Calculated properties

r²SCAN predicts that orthorhombic Ca6ZrO8 (Cmc21) has a magnetic moment of 0.00 μB/formula unit.
r2SCANh gives orthorhombic BaCaLaAlSe5 (Fmmm) a magnetic moment of 0.00 μB/formula unit.
r²SCAN gives hexagonal Pt6In (P63/m) a magnetic moment of 0.00 μB/formula unit.
HSE06 predicts that orthorhombic Be4AlPSe4 (Cmc21) has a magnetic moment of 0.00 μB/formula unit.
r2SCANh gives tetragonal NaZn2GaTe4 (I-42m) a magnetic moment of 0.00 μB/formula unit.
r²SCAN gives Nb3PdB6 (Amm2) a magnetic moment of 0.00 μB/formula unit.
r2SCAN+rVV10 gives orthorhombic barium imide (Pnma) a magnetic moment of 0.00 μB/formula unit.
HSE06 gives Be3Al2Si3As8 (P-4) a magnetic moment of 0.00 μB/formula unit.